DFT results

Sr<sub>2</sub>Sc<sub>2</sub>O<sub>5</sub> (space group No. 12) was studied in r2SCAN meta-GGA, where its percent change in lattice parameter a per 1% change in volume equals 0.43, its relative change in lattice constant b (%) for a volume expansion of 1% equals 0.00 and its Δc/c (%) per 1% ΔV/V equals 0.10.
YAgSnS<sub>4</sub> (space group No. 74) was studied in r2SCAN meta-GGA, where its percent change in lattice parameter a per 1% change in volume equals 0.33, its relative change in lattice constant b (%) for a volume expansion of 1% equals 0.33 and its Δc/c (%) per 1% ΔV/V equals 0.34.
LiErGe (space group No. 189) was studied in r2SCAN meta-GGA, where its percent change in lattice parameter a per 1% change in volume equals 0.39 and its Δc/c (%) per 1% ΔV/V equals 0.22.
Within r2SCAN meta-GGA, V<sub>3</sub>GaN (space group No. 63) is found to have a percent change in lattice parameter a per 1% change in volume of 0.27, a relative change in lattice constant b (%) for a volume expansion of 1% of 0.50 and a Δc/c (%) per 1% ΔV/V of 0.23.
Within r2SCAN meta-GGA, Sr<sub>6</sub>CaSn(BO<sub>3</sub>)<sub>6</sub> (space group No. 148) is found to have a percent change in lattice parameter a per 1% change in volume of 0.43 and a Δc/c (%) per 1% ΔV/V of 0.14.
Within r2SCAN+U, vanadium(IV) oxide(M2) (space group No. 12) is found to have a percent change in lattice parameter a per 1% change in volume of 0.34, a relative change in lattice constant b (%) for a volume expansion of 1% of 0.27 and a Δc/c (%) per 1% ΔV/V of 0.39.
Within r2SCAN meta-GGA, olivine Mn<sub>2</sub>GeS<sub>4</sub> is found to have a percent change in lattice parameter a per 1% change in volume of 0.39, a relative change in lattice constant b (%) for a volume expansion of 1% of 0.39 and a Δc/c (%) per 1% ΔV/V of 0.22.
LiSr<sub>2</sub>ReN<sub>4</sub> (space group No. 11) was studied in r2SCAN meta-GGA, where its percent change in lattice parameter a per 1% change in volume equals 0.24, its relative change in lattice constant b (%) for a volume expansion of 1% equals 0.35 and its Δc/c (%) per 1% ΔV/V equals 0.41.
Within r2SCAN meta-GGA, Ba<sub>6</sub>Zn<sub>7</sub>F<sub>26</sub> (space group No. 12) is found to have a percent change in lattice parameter a per 1% change in volume of 0.40, a relative change in lattice constant b (%) for a volume expansion of 1% of 0.22 and a Δc/c (%) per 1% ΔV/V of 0.28.
LaIrIn<sub>2</sub> (space group No. 63) was studied in r2SCAN meta-GGA, where its percent change in lattice parameter a per 1% change in volume equals 0.15, its relative change in lattice constant b (%) for a volume expansion of 1% equals 0.37 and its Δc/c (%) per 1% ΔV/V equals 0.48.
PbTi<sub>2</sub>O<sub>6</sub> (space group No. 12) was studied in r2SCAN meta-GGA, where its percent change in lattice parameter a per 1% change in volume equals 0.36, its relative change in lattice constant b (%) for a volume expansion of 1% equals 0.23 and its Δc/c (%) per 1% ΔV/V equals 0.41.
Mg<sub>2</sub>(SeO<sub>3</sub>)F<sub>2</sub> (space group No. 62) was studied in r2SCAN meta-GGA, where its percent change in lattice parameter a per 1% change in volume equals 0.33, its relative change in lattice constant b (%) for a volume expansion of 1% equals 0.22 and its Δc/c (%) per 1% ΔV/V equals 0.45.
ordered Mg<sub>0.5</sub>Hg<sub>0.5</sub>Te (space group No. 156) was studied in r2SCAN+rVV10, where its percent change in lattice parameter a per 1% change in volume equals 0.34 and its Δc/c (%) per 1% ΔV/V equals 0.33.
Sr<sub>3</sub>ScRhO<sub>6</sub> (space group No. 167) was studied in r2SCAN meta-GGA, where its percent change in lattice parameter a per 1% change in volume equals 0.36 and its Δc/c (%) per 1% ΔV/V equals 0.27.
Zr<sub>2</sub>Cu<sub>2</sub>In (space group No. 136) was studied in r2SCAN meta-GGA, where its percent change in lattice parameter a per 1% change in volume equals 0.33 and its Δc/c (%) per 1% ΔV/V equals 0.34.
Within r2SCAN meta-GGA, CaMn2As2 (space group P-3m1) is found to have a percent change in lattice parameter a per 1% change in volume of 0.32 and a Δc/c (%) per 1% ΔV/V of 0.37.
ordered Hg<sub>0.5</sub>Cd<sub>0.5</sub>Te (space group No. 160) was studied in r2SCAN+rVV10, where its percent change in lattice parameter a per 1% change in volume equals 0.33 and its Δc/c (%) per 1% ΔV/V equals 0.34.
Within r2SCAN meta-GGA, YPt2B2C (space group I4/mmm) is found to have a percent change in lattice parameter a per 1% change in volume of 0.34 and a Δc/c (%) per 1% ΔV/V of 0.32.
Within r2SCAN+rVV10, sudovikovite (platinum(IV) selenide) is found to have a percent change in lattice parameter a per 1% change in volume of -0.06 and a Δc/c (%) per 1% ΔV/V of 1.11.
Within r2SCAN meta-GGA, TiSnO<sub>4</sub> (space group No. 119) is found to have a percent change in lattice parameter a per 1% change in volume of 0.26 and a Δc/c (%) per 1% ΔV/V of 0.48.
Ba<sub>2</sub>SrSc<sub>2</sub>O<sub>6</sub> (space group No. 139) was studied in r2SCAN meta-GGA, where its percent change in lattice parameter a per 1% change in volume equals 0.28 and its Δc/c (%) per 1% ΔV/V equals 0.43.